Simulation summary

With MACE-MPA-0 (machine-learned potential), we obtain for rhombohedral TaNb2W4Cu (space group R-3m) (remark: without LO-TO splitting) a highest zone-center phonon of 219 cm-1.

Calculations on orthorhombic barium orthotitanate (space group Fmm2) with DFT (r2SCAN) (remark: without LO-TO splitting) yield a highest zone-center phonon of 533 cm-1.

With DFT (r2SCAN), we obtain for YCuS2 (space group P3m1) (remark: without LO-TO splitting) a highest zone-center phonon of 342 cm-1.

Calculations on orthorhombic IrNi5 (space group Cmmm) (-0.75% (010) biaxial strain) with DFT-PBEsol (remark: without LO-TO splitting) yield a highest zone-center phonon of 287 cm-1.

With PET-OMat-S (machine-learned potential), we obtain for monoclinic lead thiosilicate (space group P2_1/m) (remark: without LO-TO splitting) a highest zone-center phonon of 518 cm-1.

With r2SCANh, we obtain for orthorhombic lithium bismuthate (space group Pccn) (remark: without LO-TO splitting) a highest zone-center phonon of 687 cm-1.

Calculations on tetragonal YZr2N3 (space group I4/mmm) (+1% biaxial (001) strain at constant perpendicular cell length) with hybrid DFT (HSE06) (remark: without LO-TO splitting) yield a highest zone-center phonon of 516 cm-1.

Calculations on rhombohedral Al7P2As4Sb (space group R3m) with DFT (r2SCAN) (remark: without LO-TO splitting) yield a highest zone-center phonon of 452 cm-1.

With DFT (r2SCAN), we obtain for hexagonal manganese diboride (space group P6_3/mmc) (in the WB2 lattice) (remark: without LO-TO splitting) a highest zone-center phonon of 743 cm-1.

With DFT-PBEsol, we obtain for hexagonal ordered NbAs0.4P0.6 (space group P-6m2) (remark: without LO-TO splitting) a highest zone-center phonon of 390 cm-1.

Calculations on rhombohedral KCa2InCl6 (space group R3) (in the KCa2InBr6 lattice) with DFT (r2SCAN) (remark: without LO-TO splitting) yield a highest zone-center phonon of 226 cm-1.

Calculations on AgTaO3 (space group Pm-3m) with DFT (r2SCAN) (remark: without LO-TO splitting) yield a highest zone-center phonon of 554 cm-1.